According to r2SCAN + spin-orbit coupling, CuSmSn (P6$_3$mc, #186) (remark: The undoped crystal's own electrons and holes change the coefficient by 10 μV/K or more up to 10²⁰ per cm³ at 300 K, up to 10²⁰ at 600 K and up to 10²¹ at 900 K, and the second set's often at heavier doping and lower temperature too. Those values, of which some even have their sign reversed, hang on the overlap, and on giving electrons and holes the same relaxation time. r2SCAN can close a real gap. In the DFT code and without spin-orbit coupling, HSE06 gives these bands no gap) has an undoped thermopower S at 300 K with relaxation time inversely proportional to the DOS of 27 μV/K, an undoped thermopower S at 600 K with relaxation time inversely proportional to the DOS of 56 μV/K and an undoped thermopower S at 900 K with relaxation time inversely proportional to the DOS of 49 μV/K.